Within MACE-MPA-0 (machine-learned potential), MgGa2S2Te2 (#1) is found to have a unit cell volume of 197.6 Å³ and a number of atoms in the cell of 7.
Na4BaAs2 (#166) was studied in AM05, where its unit cell volume (hexagonal axes) equals 567.9 Å³ and its number of formula units Z equals 3.
Within r2SCAN, Tl2Ba3UO9 (#164) is found to have a unit cell volume of 247.2 Å³ and a number of formula units Z of 1.
Ag2S (Fm-3m) was studied in PET-OMat-S (machine-learned potential), where its unit cell volume (12 atoms) equals 243.1 Å³.
Pd3InSn2Sb6 (R-3) was studied in PBEsol, where its unit cell volume (hexagonal axes, 36 atoms) equals 865.8 Å³.
Within PBEsol, MgCdZnSe3 (#44) is found to have a unit cell volume of 305.5 Å³ and a number of atoms in the cell of 12.
CsNa2TiBr6 (#1) was studied in r²SCAN+U+rVV10, where its unit cell volume (Z = 1) equals 316.3 Å³ and its volume per atom equals 31.63 Å³.
PoSe3 (P2/m) was studied in optB86b-vdW, where its unit cell volume equals 328.0 Å³ and its number of atoms in the cell equals 12.
Within r2SCAN, CsNaO2 (#194) is found to have a unit cell volume of 148.5 Å³ and a number of formula units Z of 2.
In8Se5S3 (#156) was studied in PET-OMat-S+D3(BJ) (machine-learned potential), where its unit cell volume equals 452.3 Å³ and its number of formula units Z equals 1.
12R-PbI2 was studied in r²SCAN+rVV10, where its unit cell volume (hexagonal axes) equals 763.7 Å³ and its number of atoms in the cell equals 18.
TiAu4 (I4/m) was studied in r2SCAN, where its unit cell volume (Z = 2) equals 169.5 Å³.